Crystal	Space group	Case	Functional	Remark	Result
KZnPO4	Pna21	-	r²SCAN	-	mean Bader effective charge QB of K 0.89 e; mean Bader effective charge QB of Zn 1.39 e; mean Bader effective charge QB of P 3.88 e; mean Bader effective charge QB of O -1.54 e
BaGe2	P-3m1	spin-orbit: if heavy	isotropic Eliashberg theory in r2SCAN	-	superconducting critical temperature Tc from the isotropic Eliashberg equations 0.0 K
Ga6Se	Pbcm	-	r²SCAN	-	ΔHf -0.14 eV per atom
La3Pb3PdPt2	P-62m	-	r²SCAN	-	unscreened Drude plasma energy 2.65 eV; smallest principal value of unscreened ħω_p 2.26 eV; lowest-energy plasmon 12.61 eV; localized surface plasmon resonance quality factor −ε1/ε2 at 633 nm 0.08; solar absorptance of an opaque sample 44 %; luminous transmittance T_lum for a 10 nm thin film 26 %
AgNi7	Fm-3m	-	MACE-MPA-0 (machine-learned potential)	-	polycrystalline shear modulus in the Voigt-Reuss-Hill approximation 79.30 GPa; E_VRH 208.3 GPa; elastic stiffness c11 244.5 GPa; elastic stiffness c12 156.7 GPa; elastic stiffness c44 117.8 GPa; isotropic Poisson ratio (VRH) 0.313
HfMgP2Ti2	I4mm	-	r²SCAN	-	crystallographic density Dx 6.130 g/cm3; ⟨dNN⟩ 2.620 angstrom; a 3.765 angstrom; unit-cell edge length c 13.78 angstrom; mean distance d_avg of the 9 nearest atoms from the P site 2.669 angstrom
GeSr2Zn2	C2/m	-	r²SCAN	-	450 nm reflectance 41 %; 550 nm reflectance 46 %; 633 nm reflectance 48 %; 650 nm reflectance 48 %
Mo3Si2V3	R32	-	r²SCAN	-	shear modulus 139 GPa; Young's modulus 350 GPa
Ba2CuZn7	P-4m2	-	r²SCAN	-	modulus of the copper nuclear quadrupole coupling e²Qq/h 19.5 MHz; highest NQR transition frequency for Cu 9.76 MHz
BaBi2In3	C2/m	-	r2SCAN+rVV10	-	D(EF) with spin-orbit interaction 0.51 per eV per atom
AsSF	P21/m	interstitial F	HSE06	-	(1+/1-) transition level above the valence band 1.16 eV; (1+/1-) transition level below the conduction band 2.29 eV
Ga2MgZn	Pnma	-	r²SCAN	-	shear modulus 27.3 GPa; Young's modulus 72.1 GPa; Poisson's ratio 0.32; crystallographic density Dx 5.51 g/cm3; bulk modulus B 66.3 GPa; Ranganathan–Ostoja-Starzewski anisotropy index 0.46
IKO6Pt	P312	(11-20) facet, d_slab = 10.4 Å	MS-PBEl	-	conduction band minimum below the vacuum level 5.08 eV
Nb3Ni2Ta	Amm2	-	PBEsol	-	D(E) averaged from about 0.2 eV below to about 0.2 eV above EF 0.814 states/eV per atom
Sn3SrZn3	R-3m	-	r²SCAN	-	D(EF) 0.35 per eV per atom
chalcopyrite CdP2Sn	-	Sm atom occupying a Cd lattice site	HSE06	further charges may be stable; 4f levels left out	(1+/0) donor level above the valence band 1.20 eV; (1+/0) donor level below the conduction band 0.00 eV
CaO5Si2	P-1	Li atom occupying a Ca lattice site, on the 2i (0.11, 0.53, 0.21) site	r2SCAN with HSE06 band edges	further charges may be stable	zero-phonon line (ZPL) for electron capture at q = 0 5.35 eV; reorganization energy for electron capture by the q = 0 defect 1.36 eV; ⟨ħω⟩ (e⁻ capture, initial q = 0) 79 meV; lower bound on the HR factor for electron capture at charge 0 17.3; classical energy barrier to non-radiative electron capture by the defect in charge state 0 2.92 eV; luminescence band maximum for radiative capture of an electron by the defect with charge 0 3.99 eV
F8LiSrW	I-4	-	r2SCAN+U	-	density of states effective mass for electrons 5.5 mₑ; effective conduction band density of states (300 K) 3.3e+20 cm⁻³; CB1–CB2 separation within the CBM spin channel 1.26 eV; absolute energy difference between the majority- and minority-spin conduction band edges 0.46 eV; hole effective mass mp* 26 mₑ; valence-band density-of-states effective mass 15 mₑ
Co2P2Y	Fmmm	-	LDA	-	net magnetic moment μ 0.21 μB/atom
GdIr3Pt2	P6/mmm	-	HSE06	-	ΔHf -0.52 eV per atom
Fr3BiF7	Cm	-	r2SCAN shifted to the HSE06 gap	-	zero-frequency electronic refractive index 1.59; ε∞ 2.54; refractive index at 589 nm 1.62; optical birefringence (λ → ∞) 0.017
S8Ti5	C2/m	(20-1) facet, Ti termination above 4 S	r²SCAN	-	work function φ 2.87 eV
TiVMo2Se4Te4	P3m1	1 + 1 superlattice	rSCAN	-	calculated band gap Eg 0.00 eV
H6Li2NiSr	C2/m	-	r²SCAN	-	distance to the convex hull 82 meV atom⁻¹; cohesive energy Ec 2.73 eV per atom; crystallographic density Dx 2.67 g/cm3